Q: What does DFT-r2SCAN give for CdZnS<sub>2</sub> in P3m1, no. 156?
A: The unit cell volume is 89.62 Å³, the number of formula units Z is 1 and the volume per atom is 22.40 Å³.

Q: What does DFT-PBEsol give for Ag4In4Se7S in R3m?
A: The volume of the conventional unit cell (hexagonal axes) is 1025 Å³ and the number of formula units Z is 3.

Q: What does r²SCAN+U give for Ba<sub>2</sub>BiNiO<sub>6</sub> in Fm-3m, no. 225?
A: The unit-cell volume is 554.4 Å³, the number of formula units Z is 4 and the volume per atom is 13.86 Å³.

Task: estimate the DFT-r2SCAN result for ordered Cd<sub>0.5</sub>Hg<sub>0.5</sub>S<sub>0.25</sub>Se<sub>0.75</sub> in P3m1, no. 156.
Answer: unit cell volume 226.6 Å³ and number of atoms in the cell 8

Q: What does DFT (LDA) give for body-centered cubic palladium?
A: The volume of the conventional unit cell is 28.54 Å³ and the number of atoms in the cell is 2.

Task: estimate the DFT-PBEsol result for AgCuAl in P3m1, no. 156.
Answer: unit cell volume (3 atoms) 43.82 Å³ and volume per atom 14.61 Å³

Task: estimate the DFT-PBEsol result for SiGe in P-3m1.
Answer: volume of the conventional unit cell 85.08 Å³ and number of formula units Z 2

Q: What does DFT-r2SCAN give for Y<sub>2</sub>Ni<sub>4</sub>CuSb<sub>3</sub> in P-4m2, no. 115?
A: The volume of the conventional unit cell is 178.6 Å³ and the number of formula units Z is 1.

Q: What does DFT-HSE06 give for BAl<sub>4</sub>PSb<sub>4</sub> in R3m, no. 160?
A: The unit cell volume (hexagonal axes) is 754.7 Å³ and the number of atoms in the cell is 30.

Q: What does DFT-r2SCAN give for Ba2Cu(BO3)2 in C2/m?
A: The unit-cell volume (Z = 2) is 300.3 Å³.

Task: estimate the DFT-r2SCAN result for Na<sub>2</sub>LiCeF<sub>8</sub> in P2/m, no. 10.
Answer: cell volume V (Z = 1) 155.8 Å³

Task: estimate the r²SCAN+D3(BJ) result for Li<sub>3</sub>SbSe<sub>2</sub>S<sub>2</sub> in Fmm2, no. 42.
Answer: unit cell volume (Z = 4) 734.3 Å³ and volume per atom 22.95 Å³

Task: estimate the DFT-r2SCAN result for ErTiGe in P4/nmm, no. 129.
Answer: volume of the unit cell (6 atoms) 126.7 Å³

Q: What does DFT-PBEsol give for Ga<sub>2</sub>AlP<sub>2</sub>As in Fmmm, no. 69?
A: The unit cell volume is 408.8 Å³ and the number of atoms in the cell is 24.

Q: What does PET-OMat-S (machine-learned potential) give for Cs₄TeSeS₄ in Cm?
A: The volume of the conventional unit cell is 765.6 Å³ and the number of formula units Z is 2.

Q: What does r²SCAN+rVV10 give for SrTeSe<sub>3</sub> in Pnma, no. 62?
A: The volume of the conventional unit cell is 589.8 Å³ and the number of atoms in the cell is 20.

Task: estimate the r²SCAN+rVV10 result for Tl<sub>3</sub>ScIn<sub>2</sub>Se<sub>6</sub> in P-3m1, no. 164.
Answer: cell volume V 316.1 Å³, number of atoms in the cell 12 and volume per atom 26.34 Å³

Task: estimate the DFT-r2SCAN result for cubic yttrium sesquioxide.
Answer: unit-cell volume (80 atoms) 1194 Å³ and volume per atom 14.93 Å³

Task: estimate the DFT-r2SCAN result for LaBiIrO6 in P21.
Answer: cell volume 263.0 Å³, number of atoms in the cell 18 and volume per atom 14.61 Å³

Q: What does DFT-PBEsol give for In<sub>3</sub>VNi<sub>2</sub>Se<sub>6</sub> in P-62m, no. 189?
A: The unit cell volume is 253.9 Å³ and the number of formula units Z is 1.

Task: estimate the DFT (LDA) result for IrPTe in P2<sub>1</sub>3, no. 198.
Answer: volume of the unit cell 216.9 Å³ and number of formula units Z 4

Task: estimate the DFT-r2SCAN result for InAl2BP4 in Imm2.
Answer: unit cell volume 315.8 Å³, number of atoms in the cell 16 and volume per atom 19.73 Å³

Task: estimate the rev-vdW-DF2 result for PtNi<sub>4</sub>Si<sub>5</sub> in P4/mmm, no. 123.
Answer: unit-cell volume 119.6 Å³ and number of atoms in the cell 10

Task: estimate the N12 result for LuInS<sub>2</sub> in R3m, no. 160.
Answer: conventional cell volume (hexagonal axes, 12 atoms) 286.5 Å³

Task: estimate the PET-OMat-S (machine-learned potential) result for titanium nickel stannide (TiNiSn) in P6<sub>3</sub>/mmc, no. 194.
Answer: volume of the unit cell (6 atoms) 95.98 Å³

Q: What does DFT-PBEsol give for AgGaBr<sub>2</sub>I<sub>2</sub> in P1, no. 1?
A: The cell volume (6 atoms) is 214.9 Å³ and the volume per atom is 35.82 Å³.

Q: What does r²SCAN+rVV10 give for TiMn4Cu2Sn in I4/mmm?
A: The unit-cell volume (16 atoms) is 236.5 Å³.

Task: estimate the DFT-r2SCAN result for Sn<sub>2</sub>GeO<sub>6</sub> in P4<sub>2</sub>/mnm, no. 136.
Answer: unit cell volume (18 atoms) 200.0 Å³ and volume per atom 11.11 Å³

Task: estimate the DFT-r2SCAN result for TaNbRe<sub>2</sub> in Fm-3m, no. 225.
Answer: volume of the conventional unit cell 259.4 Å³, number of formula units Z 4 and volume per atom 16.21 Å³

Q: What does DFT-PBE give for Sc<sub>2</sub>Sb in P4/nmm, no. 129?
A: The unit cell volume is 140.2 Å³ and the number of atoms in the cell is 6.

Task: estimate the DFT-r2SCAN result for Zr2PdAl3 in R-3m.
Answer: cell volume V (hexagonal axes, 18 atoms) 312.1 Å³ and volume per atom 17.34 Å³

Task: estimate the DFT-r2SCAN result for Fe<sub>5</sub>Co in P-3m1, no. 164.
Answer: unit cell volume 69.24 Å³, number of formula units Z 1 and volume per atom 11.54 Å³